Ag2Mo2O7 (P-1) was studied in r2SCAN, where its formation energy relative to the convex hull equals 0.0 meV atom⁻¹, its cohesion energy equals 4.95 eV per atom and its calculated density equals 5.81 g cm⁻³. Ca4Zn2N2AsP (Pm) was studied in HSE06, where its ΔE_f equals -0.93 eV per atom. Within r2SCAN, SnGeO₄ (I4₁md) is found to have a wavenumber ν̃ of the most intense IR line of 256 cm-1, an intensity of the strongest infrared line of 1328 km/mol, a summed IR intensity ΣI_IR of 4820 km/mol and a maximum polar-mode LO frequency ω_LO of 785 cm-1. CaHgCl₂ (R-3m) was studied in PBEsol, where its atomic volume equals 32.0 Å³/atom.